DFT results

We ran DFT-r2SCAN on the (010) BaSr<sub>4</sub>O<sub>5</sub> surface (#12) (top layer BaSr<sub>4</sub>O<sub>5</sub>, then BaSr<sub>4</sub>O<sub>5</sub>) and found that its surface energy is 1.2 J/m². When the (001) triclinic Chevrel phase EuMo<sub>6</sub>S<sub>8</sub> surface (top layer Eu, then S) is calculated with DFT-r2SCAN, the work function is 2.6 eV.